- AgAsSe [P2$_1$/m]: GGA-PBEsol cell volume (6 atoms) 121.4 Å³
- ZnTiO$_3$ [P-1]: r²SCAN volume of the conventional unit cell (Z = 2) 141.1 Å³
- CaLa$_2$Cu$_2$Zn$_4$ [Cmmm]: GGA-PBEsol conventional cell volume (Z = 2) 376.0 Å³
- Ba$_2$SrMn$_2$O$_8$ [R-3m]: MS0 conventional cell volume (hexagonal axes) 597.4 Å³, number of formula units Z 3
- C15 HfCo2 [Fd-3m]: GGA-PBE unit-cell volume 327.4 Å³, number of formula units Z 8
- MoVSe4 [P-6m2]: HSE06+D3(BJ) cell volume V 112.7 Å³, number of formula units Z 1
- RbAlAsH [P6$_3$mc]: r²SCAN unit cell volume 186.1 Å³, number of atoms in the cell 8, volume per atom 23.26 Å³
- In5AlN6 [R3]: GGA-PBEsol unit cell volume (hexagonal axes) 522.7 Å³, number of formula units Z 3